Calculated properties

We ran r²SCAN on low albite (AlNaO₈Si₃) and found that its Vzz at the Na nucleus is 1.22 ×10²¹ V/m², its Na quadrupolar asymmetry parameter ηQ is 0.30, its magnitude of e²qQ/h at the Na site is 3.07 MHz, its frequency of the uppermost Na NQR line is 1.56 MHz, its Vzz at the Al nucleus is -0.81 ×10²¹ V/m² and its Al quadrupolar asymmetry parameter ηQ is 0.79.